DFT results

Formula & Symmetry & Functional & Result \\
\hline
ZrAg3 & Pmmn & r2SCAN & nearest neighbours (Ag–Ag) 2.86 Å; nearest neighbours (Zr–Ag) 2.89 Å \\
YbGeTe3 & P-31m & r²SCAN+rVV10 & mean Bader basin volume (Yb) 17.1 Å³; mean Bader basin volume (Ge) 19.8 Å³; mean Bader basin volume (Te) 41.8 Å³ \\
ordered LaIn0.5Ga1.5 & Fmmm & r2SCAN & electrons per atom (filled shells, In 5p) 2.1; band centre from the Fermi level (filled shells, In 5p) -2.16 eV; electrons per atom (filled shells, Ga 4s) 1.0; band centre from the Fermi level (filled shells, Ga 4s) -6.68 eV; electrons per atom (filled shells, Ga 4p) 2.2; band centre from the Fermi level (filled shells, Ga 4p) -2.26 eV \\
La2CuPtO6 & P21/m & r2SCAN & sizes of spin moments (with spin-orbit coupling, Cu) 0.52 μB \\